Formula & Space group & Method & Remark & Total magnetic moment per formula unit [μB] \\
\hline
Cu$_{3}$Fe$_{3}$SSe$_{5}$ & P3m1 & rev-vdW-DF2 & another spin order may be lower & 7.43 \\
Li11MgFe12Se12S12 & P1 & r2SCAN+rVV10 & - & 1.0 \\
Sc$_{4}$Sb$_{3}$Te & Cmmm & r2SCAN+rVV10 & - & 0.00 \\
Na$_{3}$Hg$_{3}$Pb$_{2}$Sb & P6$_{3}$/mcm & DFT-r2SCAN & - & 0.00 \\
TiNbCCl2 & P3m1 & DFT-PBEsol & - & 0.00 \\
LuInF$_{6}$ & R$\bar{3}$ & r2SCAN+rVV10 & - & 0.00 \\
Au$_{2}$TlBi$_{2}$ & I4/mmm & DFT-r2SCAN & - & 0.00 \\
Gd$_{2}$AsN & P4/mmm & WC & another spin order may be lower & 13.97 \\
NiAg & R$\bar{3}$m & MS2 & another spin order may be lower & 0.95 \\
Co$_{2}$Fe$_{3}$Ni$_{3}$ & P4mm & DFT-PBEsol & another spin order may be lower & 12.30 \\
wurtzite-stannite MnCu$_{2}$SiS$_{4}$ & - & mBJ & other calculations of this phase find no net moment & 5.00 \\
NaNiAsO$_{4}$ & R$\bar{3}$ & r2SCAN+U & - & 0.00 \\